Computed values

tetragonal MgCdS$_2$ (P-4m2); HSEsol; net magnetic moment: 0.00 μB/formula unit
tetragonal Y$_8$Fe$_2$InGa$_5$ (I4/mmm); r²SCAN+rVV10 (remark: another spin order may be lower); net magnetic moment: 2.91 μB/formula unit
tetragonal FePt$_2$Be (P4/mmm); DFT-r2SCAN; net magnetic moment: 3.61 μB/formula unit
tetragonal LiCaHf$_2$Sn$_2$ (P-4m2); DFT-PBE; net magnetic moment: 0.00 μB/formula unit
orthorhombic Li$_2$BaSi (Pmmn); DFT-r2SCAN; net magnetic moment: 0.00 μB/formula unit
orthorhombic Sr$_2$SbVO$_6$ (Amm2); DFT-PBE (remark: another spin order may be lower); net magnetic moment: 0.75 μB/formula unit
monoclinic Na$_2$BrF$_8$ (C2/m); DFT-r2SCAN; net magnetic moment: 1.00 μB/formula unit
cubic Mn$_2$VGa (Fm-3m); DFT-r2SCAN; net magnetic moment: 4.4 μB/formula unit